Simulation summary

We ran r2SCAN meta-GGA on Cu19As2 (space group P-3, no. 147) and found that its unit cell volume is 250.3 Å³, its number of atoms in the cell is 21 and its volume per atom is 11.92 Å³. We ran r2SCAN meta-GGA on FeO (space group P4/nmm, no. 129) and found that its unit cell volume (4 atoms) is 38.40 Å³ and its volume per atom is 9.600 Å³. When Ba2FeO2F2 (space group I4/mmm, no. 139) is calculated with DFT (PBEsol), the unit cell volume (14 atoms) is 220.0 Å³. When NbTi3Si4 (space group Pmmm, no. 47) is calculated with DFT (PBEsol), the unit cell volume (Z = 1) is 115.8 Å³. We ran PBE+U on Ba2Ca2GdGe9 (space group R3m, no. 160) and found that its unit cell volume (hexagonal axes) is 1022 Å³ and its number of formula units Z is 3. We ran r²SCAN+D3(BJ) on NbPtS2Te2 (space group P1, no. 1) and found that its unit cell volume is 136.6 Å³ and its number of atoms in the cell is 6. We ran HSE06 hybrid DFT on LiNbTcBi (space group F-43m, no. 216) and found that its unit cell volume is 262.9 Å³ and its number of formula units Z is 4. When Na3LiPtO4 (space group Cm) is calculated with DFT (PBEsol), the unit cell volume (Z = 2) is 229.3 Å³. We ran DFT (PBEsol) on La4IrSeS2 (space group P2/m, no. 10) and found that its unit cell volume is 206.0 Å³, its number of atoms in the cell is 8 and its volume per atom is 25.74 Å³. When Cs3BAs2 (space group Immm) is calculated with r²SCAN+rVV10, the unit cell volume (12 atoms) is 466.3 Å³ and the volume per atom is 38.86 Å³. When ReB2 (space group R-3m, no. 166) is calculated with mBEEF, the unit cell volume (hexagonal axes, 18 atoms) is 157.1 Å³. When KH2PO3Te (space group Cm, no. 8) is calculated with MACE-MPA-0 (machine-learned potential), the unit cell volume (16 atoms) is 295.0 Å³. When Sr2Hg2SeS3 (space group Pm, no. 6) is calculated with HSE06 hybrid DFT, the unit cell volume is 283.4 Å³ and the number of formula units Z is 1. When ScHfN2 (space group R-3m) is calculated with DFT-LDA, the unit cell volume (hexagonal axes) is 131.9 Å³ and the number of formula units Z is 3. When AgAuF4 (space group P4/mcc, no. 124) is calculated with r2SCAN meta-GGA, the unit cell volume (12 atoms) is 181.2 Å³. When Mg2CdZn2Se5 (space group I-4m2, no. 119) is calculated with HSE06 hybrid DFT, the unit cell volume is 509.7 Å³ and the number of formula units Z is 2.